DFT results

Ca$_4$MgPdSi$_2$ in I4/mcm, no. 140 | PBEsol | unit-cell volume (32 atoms): 732.5 Å³ | volume per atom: 22.89 Å³
Li4Ag2ZnGe in R3m | PBEsol | unit-cell volume (hexagonal axes, Z = 3): 354.7 Å³
SnSiO$_4$ in Cmmm, no. 65 | SevenNet-0 (machine-learned potential) | unit-cell volume (12 atoms): 122.8 Å³
Sr$_4$NiO$_5$ in Pmmm, no. 47 | r2SCAN+U | unit-cell volume: 308.2 Å³ | number of formula units Z: 2
FeCoAs in Pnma, no. 62 | PBE | unit-cell volume (12 atoms): 148.2 Å³
K$_4$Ba$_3$Bi$_7$O$_{21}$ in R$\bar{3}$m, no. 166 | r2SCAN+rVV10 | unit-cell volume (hexagonal axes, 105 atoms): 1604 Å³ | volume per atom: 15.28 Å³
filled skutterudite PrRu₄Sb₁₂ | r2SCAN | unit-cell volume: 813.3 Å³ | number of formula units Z: 2
HgF$_3$ in Cmmm, no. 65 | r2SCAN | unit-cell volume: 133.5 Å³ | number of atoms in the cell: 8 | volume per atom: 16.69 Å³
CaF$_2$ in P$\bar{6}$2m, no. 189 | r2SCAN | unit-cell volume: 109.1 Å³ | number of atoms in the cell: 9
Sr$_2$Au$_4$AgSn$_3$ in P$\bar{4}$m2, no. 115 | r2SCAN | unit-cell volume (Z = 1): 246.3 Å³
MgAg2SiS4 in I-4 | MACE-MPA-0 (machine-learned potential) | unit-cell volume (Z = 2): 355.0 Å³
SnSi$_3$CGe$_3$ in Cm, no. 8 | PBEsol | unit-cell volume (16 atoms): 314.9 Å³
K$_3$RuO$_3$ in P4$_2$/mnm, no. 136 | r2SCAN | unit-cell volume (Z = 4): 511.8 Å³
Na2MnS3 in C2/m | r2SCAN | unit-cell volume (Z = 4): 451.4 Å³
ScCo$_3$C in Pm$\bar{3}$m, no. 221 | PBEsol | unit-cell volume (Z = 1): 53.15 Å³
Nb2CN in I41/amd | r2SCAN | unit-cell volume (Z = 4): 176.5 Å³
Y$_2$Fe$_2$In in Cmmm, no. 65 | r2SCAN+rVV10 | unit-cell volume: 204.6 Å³ | number of atoms in the cell: 10
Cs$_2$KLaBr$_6$ in P2$_1$/c, no. 14 | r2SCAN+rVV10 | unit-cell volume: 815.4 Å³ | number of atoms in the cell: 20
AgBi$_2$S$_3$F in P2$_1$/m, no. 11 | PBEsol+D3 | unit-cell volume (14 atoms): 286.0 Å³ | volume per atom: 20.43 Å³
Na$_2$LiGa$_3$Te$_6$ in I$\bar{4}$2d, no. 122 | r2SCAN+rVV10 | unit-cell volume (48 atoms): 1544 Å³ | volume per atom: 32.17 Å³
CsMg$_2$Cu$_3$P$_2$ in R$\bar{3}$m, no. 166 | PBEsol | unit-cell volume (hexagonal axes): 510.7 Å³ | number of formula units Z: 3
HgSe in Cmc21 | r2SCAN | unit-cell volume: 236.7 Å³ | number of formula units Z: 4 | volume per atom: 29.59 Å³
HfZr$_3$O in Pm$\bar{3}$m, no. 221 | LDA | unit-cell volume: 87.28 Å³ | number of atoms in the cell: 5 | volume per atom: 17.46 Å³
Sn$_2$LaTaO$_6$ in C2/m, no. 12 | PBEsol | unit-cell volume (Z = 2): 306.5 Å³
LaYAl$_2$O$_6$ in P4/mmm, no. 123 | PBE | unit-cell volume (10 atoms): 107.1 Å³
C16Cl8N2 in P-1 | HSE06+D3(BJ) | unit-cell volume: 418.8 Å³ | number of atoms in the cell: 26
CdAlSiN$_3$ in P2$_1$, no. 4 | HSEsol | unit-cell volume (Z = 2): 133.2 Å³
TiMo in Cmmm, no. 65 | r2SCAN | unit-cell volume (Z = 2): 63.43 Å³
zinc blende FeN in F$\bar{4}$3m, no. 216 | PBE (remark: doubtful) | unit-cell volume (Z = 4): 75.88 Å³
PbHg$_5$S$_6$ in Pm, no. 6 | SevenNet-l3i5+D3(BJ) (machine-learned potential) | unit-cell volume: 316.2 Å³ | number of formula units Z: 1
Cs3CoF6 in Fm-3m | PBE (remark: not the ground state) | unit-cell volume (40 atoms): 880.6 Å³
NdTe$_2$ in P4/nmm, no. 129 | HSE06+D3 | unit-cell volume (Z = 2): 173.2 Å³